DFT results

- EuAl$_3$CmO$_7$ in Cmm2: r2SCAN energy above the hull (EAH) 2 meV per atom, E$_{coh}$ 6.41 eV/atom, total density of states (TDOS) at E$_F$ 0.05 per eV per atom, Sommerfeld constant without mass enhancement 0.14 ×10⁻⁴ k_B/K per atom, volumetric mass density 6.20 g/cm^3, net magnetic moment 0.00 μB per formula unit
- Sc$_2$Ru$_3$Sn in Cmmm: r2SCAN energy above the hull (EAH) 21 meV per atom, E$_{coh}$ 5.57 eV/atom, total density of states (TDOS) at E$_F$ 0.57 per eV per atom, Sommerfeld constant without mass enhancement 8.10 mJ/(mol K²), volumetric mass density 8.71 g/cm^3, formation enthalpy with spin-orbit coupling -0.530 eV/atom
- Ba$_2$Pt$_6$ZnSn in C2/m: r2SCAN energy above the hull (EAH) 80 meV per atom, E$_{coh}$ 4.98 eV/atom, total density of states (TDOS) at E$_F$ 0.27 per eV per atom, Sommerfeld constant without mass enhancement 6.5 mJ/(mol K²), volumetric mass density 11.8 g/cm^3, formation enthalpy with spin-orbit coupling -0.643 eV/atom
- Ag$_3$Au$_{12}$Al in P4/mmm: r2SCAN energy above the hull (EAH) 19 meV per atom, E$_{coh}$ 3.42 eV/atom, total density of states (TDOS) at E$_F$ 0.29 per eV per atom, Sommerfeld constant without mass enhancement 11.0 mJ/(mol K²), volumetric mass density 16.33 g/cm^3, formation enthalpy with spin-orbit coupling -0.094 eV/atom
- Ca$_3$LaIr$_8$ in P3m1: r2SCAN energy above the hull (EAH) 11 meV per atom, E$_{coh}$ 6.19 eV/atom, total density of states (TDOS) at E$_F$ 0.60 per eV per atom, Sommerfeld constant without mass enhancement 17.0 mJ/(mol K²), volumetric mass density 13.75 g/cm^3, formation enthalpy with spin-orbit coupling -0.595 eV/atom
- MgPd3B in Cm: r2SCAN energy above the hull (EAH) 58 meV per atom, E$_{coh}$ 4.52 eV/atom, total density of states (TDOS) at E$_F$ 0.21 per eV per atom, Sommerfeld constant without mass enhancement 2.50 mJ/(mol K²), volumetric mass density 8.40 g/cm^3
- Y$_4$CuAl$_3$ in P4/mmm: r2SCAN energy above the hull (EAH) 52 meV per atom, E$_{coh}$ 4.27 eV/atom, total density of states (TDOS) at E$_F$ 0.58 per eV per atom, Sommerfeld constant without mass enhancement 11.04 mJ/(mol K²), volumetric mass density 4.55 g/cm^3
- Zr2TiC3 in P-3m1: r2SCAN energy above the hull (EAH) 56 meV per atom, E$_{coh}$ 7.42 eV/atom, total density of states (TDOS) at E$_F$ 0.13 per eV per atom, Sommerfeld constant without mass enhancement 1.92 mJ/(mol K²), volumetric mass density 6.09 g/cm^3
- SrIrPdAl2 in P4/nmm: r2SCAN energy above the hull (EAH) 40 meV per atom, E$_{coh}$ 4.83 eV/atom, total density of states (TDOS) at E$_F$ 0.46 per eV per atom, Sommerfeld constant without mass enhancement 5.45 mJ/(mol K²), volumetric mass density 7.54 g/cm^3, formation enthalpy with spin-orbit coupling -0.771 eV/atom
- Pt$_3$Bi$_2$Se$_2$ in I2$_1$3: r2SCAN energy above the hull (EAH) 22 meV per atom, E$_{coh}$ 4.15 eV/atom, total density of states (TDOS) at E$_F$ 0.22 per eV per atom, Sommerfeld constant without mass enhancement 3.64 mJ/(mol K²), volumetric mass density 12.09 g/cm^3, formation enthalpy with spin-orbit coupling -0.258 eV/atom
- EuBi2O4At in P4/mmm: r2SCAN energy above the hull (EAH) 0.0 meV per atom, total density of states (TDOS) at E$_F$ 0.20 per eV per atom, Sommerfeld constant without mass enhancement 3.84 mJ/(mol K²), volumetric mass density 9.02 g/cm^3, formation enthalpy with spin-orbit coupling -1.714 eV/atom
- Y4Sb2Te in I-42d: r2SCAN+rVV10 energy above the hull (EAH) 69 meV per atom, E$_{coh}$ 4.87 eV/atom, total density of states (TDOS) at E$_F$ 0.71 per eV per atom, Sommerfeld constant without mass enhancement 11.69 mJ/(mol K²), volumetric mass density 6.30 g/cm^3, formation enthalpy with spin-orbit coupling -1.231 eV/atom